First-principles data

According to PBE+D3(BJ), orthorhombic V2WMoS8 in Pmm2, orthorhombic has a conventional cell volume of 202.1 Å³ and a number of formula units Z of 1. According to r2SCAN+rVV10, monoclinic RaIrCl6 in C2/c, monoclinic has a volume of the conventional unit cell (32 atoms) of 884.8 Å³.